formula & symmetry & case & theory & remark & result \\
\hline
H$_6$NaRuY & F$\bar{4}$3m, No. 216 & vacancy on the yttrium sublattice & r2SCAN with HSE06 band edges & further charges may be stable & PL FWHM (300 K, hole capture, initial charge -3) 0.40 eV \\
AgIn3P2Se2 & P-4m2 & electrons & r2SCAN+SOC & The undoped crystal's own electrons and holes change the coefficient by 10 μV/K or more up to 10¹⁸ per cm³ at 900 K, and the second set's often at heavier doping and lower temperature too. Those values hang on the gap, and on giving electrons and holes the same relaxation time. r2SCAN usually makes a gap too narrow. HSE06 gives these bands a gap of 0.92 eV & Seebeck coefficient (1e+18 cm⁻³ doping, 600 K) -253 μV/K; Seebeck coefficient (1e+19 cm⁻³ doping, 600 K) -107 μV/K \\
CaMnSiO4 & Pnma & - & r2SCAN+U & - & magnetization M 0.00 μ_B/atom \\
Mg$_5$Y & Cmmm, No. 65 & +2.4% shear strain between [001] and [100] & r2SCAN & - & density of states N(E) averaged over approximately E$_F$ ± 0.2 eV 0.547 states/eV per atom; strain energy per atom 1.439 meV atom⁻¹; shear stress component 0.803 GPa \\
GaOSbSr & P6$_3$mc, No. 186 & - & r2SCAN & - & cell volume per atom 23.7 Å³/atom \\
Al$_3$NiO$_{16}$V$_4$ & P$\bar{1}$, No. 2 & - & r2SCAN+U & - & bulk elastic modulus 113 GPa \\
In$_2$NNi$_6$ (111) & Fm$\bar{3}$m, No. 225 & 17.3 Å film & HSE06 & - & calculated band-gap energy 0.00 eV \\
amorphous Ge$_{0.19}$As$_{0.17}$Se$_{0.31}$S$_{0.33}$ & - & - & r2SCAN+rVV10 & a learned potential made the glass; this method failed its lab check; its conductivities tend to be low & κ$_{AF}$ at 600 K 0.155 W/(m·K) \\
Ag$_3$BiSe$_4$ & I$\bar{4}$2m, No. 121 & - & r2SCAN & - & unit cell dimension a 6.104 angstrom; c 12.15 angstrom; ρ$_{calc}$ 6.227 g/cc; average distance from each atom to its closest neighbor 2.625 angstrom; shortest bond length from Se to its first coordination sphere 2.611 angstrom; distance from selenium to the furthest atom in its first coordination sphere 2.713 angstrom \\
Se$_2$Te$_4$W$_3$ & P3m1, No. 156 & - & PBEsol & - & calculated smallest valence-to-conduction band gap at the same k-point 0.426 eV \\
Pd$_2$ScY & Fm$\bar{3}$m, No. 225 & - & PET-OMat-S (machine-learned potential) & - & cell volume per atom 20.0 Å³/atom \\
Yb3Rh3Ga8 & Immm & - & r2SCAN & - & 400–700 nm absorption cross section per volume of a sphere in water in the small-particle limit 17 μm²/μm³; 700–1350 nm absorption cross section per volume of a sphere in water in the small-particle limit 5.5 μm²/μm³ \\
V4Cr & R-3m & +0.75% shear strain between [11-20] and [0001] & PBEsol & - & lowest zone-center optical phonon frequency (negative if imaginary) 219.6 1/cm \\
hexagonal ZnS(10$\bar{1}$0) [4H polytype] contacted by YGe(010) & - & - & r2SCAN+rVV10 with HSE06 band edges & this method failed a lab check: a barrier's change between two metals on one substrate & Φ$_{Bn}$ 1.12 eV; Φ$_{Bp}$ 2.32 eV \\
HfMn$_3$N$_5$Sr & Cmcm, No. 63 & - & HSE06 & - & largest atom-resolved magnetic moment 3.34 μB; saturation magnetic polarisation J$_s$ 0.00 T \\
F$_7$GdZr & P2$_1$, No. 4 & - & r2SCAN shifted to the HSE06 gap & - & photon energy at which the direct absorption coefficient reaches 1 μm⁻¹ 8.53 eV; calculated optical absorption onset relative to E$_g$ 0.08 eV; photon energy at which the direct absorption coefficient reaches 10 μm⁻¹ 9.15 eV; direct absorption coefficient at 589 nm 0.00 per μm; theoretical maximum power conversion efficiency of a 0.5 μm thick solar cell from direct absorption 0.0 % \\